Simulation summary

Compound & Symmetry & System & Method & Remark & Result \\
\hline
Ba4Lu2O4(O2)3 & P-1, no. 2 & - & HSE06 & - & E_f -2.51 eV per atom \\
SrCa(O2)2 & P4/mmm, no. 123 & temperature: 600, bands: hse06, doping: 19 & Boltzmann transport with scattering in proportion to the density of states (r2SCAN's bands fitted to HSE06's, with spin-orbit coupling) & - & n-type Seebeck coefficient S (10¹⁹ cm⁻³, 600 K, DOS-proportional scattering) -310 uV/K; Seebeck coefficient α at nh = 10¹⁹ cm⁻³ and T = 600 K with relaxation time τ ∝ 1/DOS 538 uV/K \\
RbBaSiO3(OH) & P21, no. 4 & - & r2SCAN & - & magnitude of CQ(Ba) 77.8 MHz; highest-frequency Ba NQR line 41.0 MHz; electric field gradient (EFG) Vzz at hydrogen nuclei 2.77 ×10²¹ V/m²; quadrupole asymmetry parameter for hydrogen 0.07; magnitude of CQ(H) 0.191 MHz; highest-frequency H NQR line 0.147 MHz \\
CsK2In3Cl6 & C2/m, no. 12 & - & r2SCAN+rVV10 & - & average volume per atom 32.4 Å³/atom \\
Cd5SSe2Te2(0 1 0) surface & Cm, no. 8 & 8.8 Å thin film & PBEsol+D3 & - & surface ionization energy 5.59 eV \\
TbWC2 & Pnma, no. 62 & - & r2SCAN & - & mean Bader basin volume V_Bader of Tb 14.1 Å^3; mean Bader basin volume V_Bader of W 12.9 Å^3; mean Bader basin volume V_Bader of C 12.7 Å^3 \\
YTaAs & I4/mmm & +2.25% biaxial strain in the (001) plane, other dimensions held & PBEsol & without LO-TO splitting & ω_max(Γ) 206 cm⁻¹ \\
R-3 ZnPdF6(0001) on Pnnm RuP2(010) & - & - & r2SCAN+rVV10 with HSE06 band edges & - & VBO (ZnPdF6 relative to RuP2) -2.30 eV; CBO (ZnPdF6 relative to RuP2) 0.56 eV \\